Computed values

| Crystal | Symmetry | System | Method | Remark | Result |
|---|---|---|---|---|---|
| NbON | C2/m | - | r2SCAN + spin-orbit coupling | - | valence spin splitting 0.00 meV; valence spin splitting coefficient α 0.00 eV Å; conduction spin splitting 0.00 meV; conduction spin splitting coefficient α 0.00 eV Å |
| Sb4Se5S | P21 | (111) surface | r2SCAN+rVV10 | - | surface energy 0.37 J/m2 |
| FeK4P2S8 | P-1 | - | DFT-HSE06 | - | calculated band gap 3.11 eV |
| film of Pt2Si on ZnSe(001) | - | - | r2SCAN with HSE06 band edges | this method failed a lab check: a barrier's change between two contacts on one III–V crystal; this method failed a lab check: a barrier's change between two nitrides or other such compounds on Si or Ge | electron barrier 0.86 eV; hole barrier 1.43 eV |